Computed values

Calculations on Cu at infinite dilution in Hf$_2$C (Fd$\bar{3}$m, no. 227) with r2SCAN meta-GGA (remark: it replaces C; with a chemical potential of -2.32 eV for the replaced atom) yield a heat of solution from its element of 2.74 eV.
With r2SCAN meta-GGA, we obtain for Cr at infinite dilution in Ni$_4$B$_3$ (C2/c, no. 15) (remark: it replaces Ni; with a chemical potential of -0.48 eV for the replaced atom) a heat of solution from its element of -0.05 eV.
With r2SCAN meta-GGA, we obtain for Ni at infinite dilution in Ir (remark: it replaces Ir) a heat of solution from its element of 0.18 eV, a heat of solution at saturation of 0.23 eV, a change of volume of -2.7 Å³ per solute atom and a solute moment of 0.6 μB.
With r2SCAN meta-GGA, we obtain for a dilute substitutional boron impurity at the silicon site in B20 CoSi (remark: with a chemical potential of -0.96 eV for the replaced atom) a heat of solution from its element of 0.67 eV.
With r2SCAN meta-GGA, we obtain for Nb at infinite dilution in TiGeSi (C2/c, no. 15) (remark: it replaces Ti; with a chemical potential of -1.54 eV for the replaced atom) a heat of solution from its element of -1.52 eV.
Calculations on a dilute substitutional carbon impurity at the silicon site in ordered TiGe$_{0.25}$Si$_{1.75}$ (I2$_1$2$_1$2$_1$, no. 24) with r2SCAN meta-GGA (remark: with a chemical potential of -0.05 eV for the replaced atom) yield a heat of solution from its element of 3.09 eV.
With r2SCAN meta-GGA, we obtain for Sc at infinite dilution in NiPtZn$_3$Sn$_2$ (P6$_3$/mmc, no. 194) (remark: it replaces Sn; with a chemical potential of -0.09 eV for the replaced atom) a heat of solution from its element of -1.24 eV.
Calculations on a dilute Cu solute in LaNiBN (P4/nmm) with r2SCAN meta-GGA (remark: it replaces Ni; with a chemical potential of -0.26 eV for the replaced atom) yield a heat of solution from its element of 0.58 eV.
With r2SCAN meta-GGA, we obtain for Al at infinite dilution in La$_9$Ru$_4$In$_5$ (I4/mmm, no. 139) (remark: it replaces In; with a chemical potential of -0.9 eV for the replaced atom) a heat of solution from its element of -0.73 eV.
Calculations on Si at infinite dilution in CaMg$_2$Au (Cmcm, no. 63) with r2SCAN meta-GGA (remark: it replaces Au; with a chemical potential of -1.71 eV for the replaced atom) yield a heat of solution from its element of -0.74 eV.
With r2SCAN meta-GGA, we obtain for Si at infinite dilution in ordered Hf$_{0.25}$Ti$_{0.75}$N (Pm$\bar{3}$m, no. 221) (remark: it replaces Hf; with a chemical potential of -2.08 eV for the replaced atom) a heat of solution from its element of 1.61 eV.
With r2SCAN meta-GGA, we obtain for Pd at infinite dilution in YNiGa$_2$ (Cmcm, no. 63) (remark: it replaces Ni; with a chemical potential of -0.46 eV for the replaced atom) a heat of solution from its element of -0.94 eV.